Compound & Space group & Functional & Result \\
\hline
KCd$_{5}$Cl$_{11}$ & C2/m & r2SCAN+rVV10 & ⟨V$_{Bader}$⟩(K) 22.9 Å^3; ⟨V$_{Bader}$⟩(Cd) 16.7 Å^3; ⟨V$_{Bader}$⟩(Cl) 30.2 Å^3 \\
chalcopyrite LiInSe$_{2}$ & - & r2SCAN+rVV10 & ⟨V$_{Bader}$⟩(Li) 3.7 Å^3; ⟨V$_{Bader}$⟩(In) 21.0 Å^3; ⟨V$_{Bader}$⟩(Se) 39.3 Å^3 \\
La$_{2}$Sc$_{2}$Ge$_{2}$C & I4/mmm & DFT (r2SCAN) & ⟨V$_{Bader}$⟩(La) 25.0 Å^3; ⟨V$_{Bader}$⟩(Sc) 11.0 Å^3; ⟨V$_{Bader}$⟩(Ge) 36.5 Å^3; ⟨V$_{Bader}$⟩(C) 16.7 Å^3 \\
SrAlGe & P-6m2 & DFT (r2SCAN) & ⟨V$_{Bader}$⟩(Sr) 20.6 Å^3; ⟨V$_{Bader}$⟩(Al) 16.7 Å^3; ⟨V$_{Bader}$⟩(Ge) 39.1 Å^3 \\
Y$_{2}$Ru$_{2}$Zn$_{2}$C & C2/m & DFT (r2SCAN) & ⟨V$_{Bader}$⟩(Y) 15.5 Å^3; ⟨V$_{Bader}$⟩(Ru) 19.8 Å^3; ⟨V$_{Bader}$⟩(Zn) 19.1 Å^3; ⟨V$_{Bader}$⟩(C) 12.3 Å^3 \\
BaLa$_{4}$Si$_{3}$O$_{13}$ & P6$_{3}$ & DFT (r2SCAN) & ⟨V$_{Bader}$⟩(Ba) 21.9 Å^3; ⟨V$_{Bader}$⟩(La) 18.6 Å^3; ⟨V$_{Bader}$⟩(Si) 2.8 Å^3; ⟨V$_{Bader}$⟩(O) 15.3 Å^3 \\
YNiAl$_{4}$Ge$_{2}$ & R$\bar{3}$m & DFT (r2SCAN) & ⟨V$_{Bader}$⟩(Y) 16.1 Å^3; ⟨V$_{Bader}$⟩(Ni) 30.7 Å^3; ⟨V$_{Bader}$⟩(Al) 8.5 Å^3; ⟨V$_{Bader}$⟩(Ge) 33.4 Å^3 \\
Y$_{2}$RhGeSi & C2/m & DFT (r2SCAN) & ⟨V$_{Bader}$⟩(Y) 15.9 Å^3; ⟨V$_{Bader}$⟩(Rh) 22.9 Å^3; ⟨V$_{Bader}$⟩(Ge) 20.1 Å^3; ⟨V$_{Bader}$⟩(Si) 26.5 Å^3 \\
Hf$_{2}$ZrPt & P4/mmm & DFT (r2SCAN) & ⟨V$_{Bader}$⟩(Hf) 18.4 Å^3; ⟨V$_{Bader}$⟩(Zr) 19.4 Å^3; ⟨V$_{Bader}$⟩(Pt) 24.5 Å^3 \\
BiCoPtO$_{6}$ & P$\bar{3}$1c & r2SCAN+U & ⟨V$_{Bader}$⟩(Bi) 14.6 Å^3; ⟨V$_{Bader}$⟩(Co) 7.0 Å^3; ⟨V$_{Bader}$⟩(Pt) 11.8 Å^3; ⟨V$_{Bader}$⟩(O) 11.4 Å^3 \\
C$_{10}$H$_{11}$CrNO$_{2}$ & P2$_{1}$/m & r2SCAN+rVV10 & ⟨V$_{Bader}$⟩(N) 12.2 Å^3; ⟨V$_{Bader}$⟩(H) 6.3 Å^3; ⟨V$_{Bader}$⟩(Cr) 9.0 Å^3; ⟨V$_{Bader}$⟩(C) 10.8 Å^3; ⟨V$_{Bader}$⟩(O) 18.9 Å^3 \\
Sr$_{2}$Cu$_{4}$AuGe$_{3}$ & P$\bar{4}$m2 & DFT (r2SCAN) & ⟨V$_{Bader}$⟩(Sr) 17.9 Å^3; ⟨V$_{Bader}$⟩(Cu) 15.8 Å^3; ⟨V$_{Bader}$⟩(Au) 23.6 Å^3; ⟨V$_{Bader}$⟩(Ge) 21.6 Å^3 \\
Ba$_{3}$Zn$_{2}$Sb$_{4}$ & C2/m & r2SCAN+rVV10 & ⟨V$_{Bader}$⟩(Ba) 28.8 Å^3; ⟨V$_{Bader}$⟩(Zn) 18.9 Å^3; ⟨V$_{Bader}$⟩(Sb) 40.5 Å^3 \\
Ca5Ag2Ga & I4/mcm & DFT (r2SCAN) & ⟨V$_{Bader}$⟩(Ca) 17.7 Å^3; ⟨V$_{Bader}$⟩(Ag) 41.4 Å^3; ⟨V$_{Bader}$⟩(Ga) 62.7 Å^3 \\
La$_{3}$Ni$_{2}$Ru$_{2}$P$_{4}$ & P$\bar{3}$m1 & DFT (r2SCAN) & ⟨V$_{Bader}$⟩(La) 21.0 Å^3; ⟨V$_{Bader}$⟩(Ni) 15.1 Å^3; ⟨V$_{Bader}$⟩(Ru) 18.1 Å^3; ⟨V$_{Bader}$⟩(P) 19.5 Å^3 \\
LaYNi$_{4}$ & F$\bar{4}$3m & DFT (r2SCAN) & ⟨V$_{Bader}$⟩(La) 19.6 Å^3; ⟨V$_{Bader}$⟩(Y) 14.5 Å^3; ⟨V$_{Bader}$⟩(Ni) 15.0 Å^3 \\
SnGeSe$_{2}$ & P2$_{1}$/m & r2SCAN+rVV10 & ⟨V$_{Bader}$⟩(Sn) 23.6 Å^3; ⟨V$_{Bader}$⟩(Ge) 20.7 Å^3; ⟨V$_{Bader}$⟩(Se) 28.8 Å^3 \\
Sr$_{6}$P$_{2}$NCl$_{3}$ & C2/m & r2SCAN+rVV10 & ⟨V$_{Bader}$⟩(Sr) 19.9 Å^3; ⟨V$_{Bader}$⟩(P) 40.0 Å^3; ⟨V$_{Bader}$⟩(N) 24.4 Å^3; ⟨V$_{Bader}$⟩(Cl) 34.8 Å^3 \\
Y$_{2}$Ir$_{4}$ZnGa$_{3}$ & P$\bar{4}$m2 & DFT (r2SCAN) & ⟨V$_{Bader}$⟩(Y) 15.2 Å^3; ⟨V$_{Bader}$⟩(Ir) 23.8 Å^3; ⟨V$_{Bader}$⟩(Zn) 13.2 Å^3; ⟨V$_{Bader}$⟩(Ga) 13.1 Å^3 \\
Y$_{2}$Pd$_{3}$AuSn$_{4}$ & P$\bar{4}$m2 & DFT (r2SCAN) & ⟨V$_{Bader}$⟩(Y) 17.9 Å^3; ⟨V$_{Bader}$⟩(Pd) 23.0 Å^3; ⟨V$_{Bader}$⟩(Au) 24.4 Å^3; ⟨V$_{Bader}$⟩(Sn) 22.5 Å^3 \\
Sc$_{2}$AgSn$_{4}$ & I4/mmm & DFT (r2SCAN) & ⟨V$_{Bader}$⟩(Sc) 12.9 Å^3; ⟨V$_{Bader}$⟩(Ag) 21.0 Å^3; ⟨V$_{Bader}$⟩(Sn) 30.2 Å^3 \\
C$_{10}$H$_{16}$N$_{4}$Se$_{3}$ & P2$_{1}$ & r2SCAN+rVV10 & ⟨V$_{Bader}$⟩(C) 8.3 Å^3; ⟨V$_{Bader}$⟩(H) 6.7 Å^3; ⟨V$_{Bader}$⟩(N) 11.5 Å^3; ⟨V$_{Bader}$⟩(Se) 32.4 Å^3 \\
La$_{5}$NiPb$_{3}$ & P6$_{3}$/mcm & DFT (r2SCAN) & ⟨V$_{Bader}$⟩(La) 26.3 Å^3; ⟨V$_{Bader}$⟩(Ni) 24.8 Å^3; ⟨V$_{Bader}$⟩(Pb) 44.5 Å^3 \\
Th$_{6}$PdSb$_{2}$ & P$\bar{6}$2m & r2SCAN+rVV10 & ⟨V$_{Bader}$⟩(Th) 28.6 Å^3; ⟨V$_{Bader}$⟩(Pd) 25.8 Å^3; ⟨V$_{Bader}$⟩(Sb) 32.0 Å^3 \\
FeNi$_{9}$Ge$_{2}$ & P4/mmm & DFT (r2SCAN) & ⟨V$_{Bader}$⟩(Fe) 10.0 Å^3; ⟨V$_{Bader}$⟩(Ni) 10.8 Å^3; ⟨V$_{Bader}$⟩(Ge) 12.4 Å^3 \\
Li$_{2}$Cr$_{2}$TiS$_{6}$ & C2/m & DFT (r2SCAN) & ⟨V$_{Bader}$⟩(Li) 3.6 Å^3; ⟨V$_{Bader}$⟩(Cr) 9.5 Å^3; ⟨V$_{Bader}$⟩(Ti) 8.7 Å^3; ⟨V$_{Bader}$⟩(S) 25.8 Å^3 \\
CaCoTe$_{2}$O$_{8}$ & Cmmm & r2SCAN+U & ⟨V$_{Bader}$⟩(Ca) 10.7 Å^3; ⟨V$_{Bader}$⟩(Co) 9.5 Å^3; ⟨V$_{Bader}$⟩(Te) 9.2 Å^3; ⟨V$_{Bader}$⟩(O) 13.6 Å^3 \\
Ti$_{2}$Fe$_{2}$IrPtGa$_{2}$ & P$\bar{4}$m2 & DFT (r2SCAN) & ⟨V$_{Bader}$⟩(Ti) 9.1 Å^3; ⟨V$_{Bader}$⟩(Fe) 12.8 Å^3; ⟨V$_{Bader}$⟩(Ir) 20.9 Å^3; ⟨V$_{Bader}$⟩(Pt) 20.9 Å^3; ⟨V$_{Bader}$⟩(Ga) 12.1 Å^3 \\
CaIr$_{3}$Sn$_{7}$ & R$\bar{3}$c & DFT (r2SCAN) & ⟨V$_{Bader}$⟩(Ca) 14.2 Å^3; ⟨V$_{Bader}$⟩(Ir) 25.1 Å^3; ⟨V$_{Bader}$⟩(Sn) 20.8 Å^3 \\
K2TlNbBr8 & P-1 & r2SCAN+rVV10 & ⟨V$_{Bader}$⟩(K) 21.6 Å^3; ⟨V$_{Bader}$⟩(Tl) 32.5 Å^3; ⟨V$_{Bader}$⟩(Nb) 12.2 Å^3; ⟨V$_{Bader}$⟩(Br) 38.3 Å^3 \\
MnRhIrPt & Pmmm & DFT (r2SCAN) & ⟨V$_{Bader}$⟩(Mn) 9.3 Å^3; ⟨V$_{Bader}$⟩(Rh) 14.2 Å^3; ⟨V$_{Bader}$⟩(Ir) 16.5 Å^3; ⟨V$_{Bader}$⟩(Pt) 16.6 Å^3 \\
Ba$_{5}$Co$_{5}$O$_{13}$Cl & C2/m & r2SCAN+U & ⟨V$_{Bader}$⟩(Ba) 22.2 Å^3; ⟨V$_{Bader}$⟩(Co) 7.8 Å^3; ⟨V$_{Bader}$⟩(Cl) 27.2 Å^3; ⟨V$_{Bader}$⟩(O) 12.7 Å^3 \\